Computed values

When Pt2SnSb3 (Pm) is calculated with r²SCAN, the 46 component of the elastic stiffness tensor in Voigt notation is -2.3 GPa.

We ran r²SCAN on Fe7Ni3 (C2/m) and found that its shear modulus of elasticity is 68.5 GPa, its elastic modulus is 183 GPa, its Poisson's ratio σ is 0.34, its crystal density is 8.17 g cm⁻³, its bulk modulus B is 186 GPa and its universal anisotropy index (5G_V/G_R + K_V/K_R − 6) is 2.8.

When the (110) face of Ca2RhCuIn (Imm2, orthorhombic) (top layer a half-occupied layer of In, then Ca) is calculated with r²SCAN, the surface formation energy is 1.02 J/m².

We ran r2SCAN+D4 on TiTaBi2 (P4mm, tetragonal) and found that its crystal density is 10.89 g cm⁻³, its formation energy ΔE_cp relative to the most competing phases is 59 meV/atom and its density of states at the Fermi energy is 0.31 per eV per atom.

When BaPdAl3 (Cmcm, orthorhombic) is calculated with r²SCAN, the imaginary part of the interband dielectric function at 3 eV is 11 and the imaginary part of the interband dielectric function at 5 eV is 5.2.

When CuGaTeSe (I2_12_12_1, orthorhombic) is calculated with r2SCAN+rVV10 and r2SCAN, the ν of the strongest IR band is 221 cm^-1, the integrated intensity of the strongest infrared absorption band is 142 km/mol, the total infrared absorption intensity is 540 km/mol and the highest polar LO phonon frequency is 240 cm^-1.

When substitutional O on the F site in cotunnite-type BaF2 (Wyckoff position 4c at (0.36, 0.25, 0.43)) is calculated with r2SCAN with HSE06 band edges, the number of unpaired spins in charge state +2 is 1, the number of unpaired spins in charge state 0 is 1 and the number of unpaired spins in charge state -1 is 0.00.

We ran BEEF-vdW on C5H5I3GaN (P2_1/c, monoclinic) and found that its E_form is -0.28 eV/atom.

We ran r²SCAN on Tl2Pb2IrO6 (P-1, triclinic) and found that its total magnetic moment per atom is 0.00 μ_B/atom.

When K2AuP (Cmcm, orthorhombic) is calculated with full matrix elements in PBEsol, on HSE06's bands, the μ_n computed using full matrix elements is 87 cm²/(V s).

We ran HSE on GdYCu2O2S2 (P4mm, tetragonal) and found that its theoretical energy gap is 2.74 eV.

We ran r²SCAN on TiCo6Al5 (Cmmm, orthorhombic) and found that its compression modulus is 178 GPa.

We ran r²SCAN on HfFeB3 (Cmcm) and found that its (ρλ)_max (worst transport axis) is 50.1 ×10⁻¹⁶ Ω m².

When Rb2KVS4 (Pmmn, orthorhombic) is calculated with r2SCAN+rVV10, the theoretical E_g (direct) is 1.58 eV.

We ran r2SCAN+rVV10 shifted to the HSE06 gap on K2SnTe3 (Cmce, orthorhombic) and found that its theoretical E_onset − E_g is 0.42 eV, its direct absorption onset at α = 10 μm⁻¹ is 2.19 eV, its direct-transition absorption coefficient α(589 nm) is 1.7 per μm and its theoretical maximum power conversion efficiency of a 0.5 μm thick solar cell from direct absorption is 18.3 %.

When CoIr3 (I4/mmm, tetragonal) is calculated with r²SCAN, the shortest Co–Ir bond length is 2.67 Å and the Ir–Ir nearest-neighbor distance is 2.67 Å.

When Ti3Rh2Pd3 (P-62m) is calculated with r²SCAN, the (ρλ)_max (worst transport axis) is 21.2 ×10⁻¹⁶ Ω m².

We ran r²SCAN on BaSrSi2 (Amm2) (remark: metallic, and in good metals electrons carry most of the heat) and found that its electronic part of the thermal conductivity at 300 K derived from the electrical resistivity via the W–F law is 14 W/m-K, its B/G is 1.49, its longitudinal speed of sound is 4.39 km/s, its sound velocity v_T (shear mode) is 2.61 km/s, its mean sound speed is 2.89 km/s, its T_Debye is 278 K and its lower limit of lattice thermal conductivity is 0.56 W/m-K.

When Ga2Al5 (R-3m, rhombohedral) is calculated with r²SCAN, the real part of the relative permittivity at 633 nm is -64 and the imaginary relative permittivity (2nk) at 633 nm is 7.5.

When ZrTa2Ru2 (Cmcm, orthorhombic) is calculated with r²SCAN, the imaginary part of the interband dielectric function at 0.5 eV is 86, the imaginary part of the interband dielectric function at 0.75 eV is 52, the imaginary part of the interband dielectric function at 1 eV is 38, the imaginary part of the interband dielectric function at 1.25 eV is 32, the imaginary part of the interband dielectric function at 1.5 eV is 26 and the imaginary part of the interband dielectric function at 2 eV is 27.

When Ca4N2ClI (R-3m, rhombohedral) (+2.4% biaxial strain parallel to (11-20), zero out-of-plane strain) is calculated with SevenNet-l3i5 (machine-learned potential), the lowest zone-center optical phonon frequency (negative if imaginary) is 44.99 cm^-1.

When Sc4Co2CuZn (R-3m, rhombohedral) is calculated with r2SCAN + spin-orbit coupling, the m_orb(Co) for M ∥ c is 0.048 μB, the m_orb(Cu) for M ∥ c is -0.002 μB, the Co orbital magnetic moment (spin quantization axis along a) is 0.048 μB and the Cu orbital magnetic moment (spin quantization axis along a) is -0.002 μB.

We ran r²SCAN on Pr2TiO5 (Pnma, orthorhombic) (temp. 600 K) and found that its lattice heat conductivity is 2.6 W/m-K, its isotopically pure κ_ph is 2.6 W/m-K, its κ_lat (grain size 100 nm) is 2.1 W/m-K, its lattice contribution to the thermal diffusivity is 1.0 mm²/s, its C_V per unit volume is 2.55 MJ/(m³ K) and its mode-heat-capacity-weighted average anharmonic linewidth as a percentage of frequency is 6.0.

We ran r²SCAN on Zr5Ga2Sb (I4/mcm, tetragonal) and found that its imaginary part of the interband dielectric function at 3 eV is 12 and its imaginary part of the interband dielectric function at 5 eV is 9.4.

When half-Heusler HfIrSb (F-43m) is calculated with DD-RSH-CAM, the theoretical smallest direct gap is 1.612 eV.

We ran r²SCAN on Li4RhZrO6 (C2) and found that its T_MFA is 25 K, its Curie–Weiss temperature is 25 K, its magnon band width is 25 meV, its spin stiffness D is 52 meV Å² and its A_exch is 0.18 pJ/m.

We ran r²SCAN on Zr2FeZn3 (R-3m, rhombohedral) and found that its small-sphere absorption in water over the 400–700 nm range is 17 μm²/μm³ and its small-sphere absorption in water over the 700–1350 nm range is 4.5 μm²/μm³.

We ran r²SCAN on SrCa3Zn4 (P4/mmm, tetragonal) and found that its unscreened intraband plasma energy is 5.39 eV, its lowest of the three principal unscreened plasma energies is 5.26 eV, its lowest plasmon excitation energy is 9.49 eV, its localized surface plasmon resonance quality factor −ε_1/ε_2 at 633 nm is 0.22, its solar absorptance of an opaque sample is 30 % and its light transmittance τ_v of a 10 nm layer is 36 %.

When the trigonal Ta2C(01-11)/cubic ScNiSb(110) contact is calculated with r2SCAN+rVV10 with HSE06 band edges (remark: this method failed a lab check: a barrier's change between two metals on one substrate), the Schottky barrier to the conduction band is 0.30 eV and the Schottky barrier to the valence band is 0.06 eV.

When YbPd5Al2 (I4/mmm, tetragonal) is calculated with r²SCAN, the ω_p is 3.75 eV, the square root of the mean-square Fermi velocity is 2.67 ×10⁵ m/s, the interconnect figure of merit ρλ is 15.3 ×10⁻¹⁶ Ω m², the ħω_p,min is 3.37 eV, the largest principal plasma frequency is 3.93 eV and the resistivity–mean free path product along the best axis is 14.8 ×10⁻¹⁶ Ω m².

When Ni6Be5B (Cmmm) is calculated with r²SCAN, the (ρλ)_max (worst transport axis) is 8.74 ×10⁻¹⁶ Ω m² and the degree of transport spin polarisation is 27 %.

We ran r2SCAN+rVV10 on C17H8AgF3N2O3S (P-1, triclinic) and found that its average atomic basin volume of fluorine from Bader analysis is 14.8 Å³.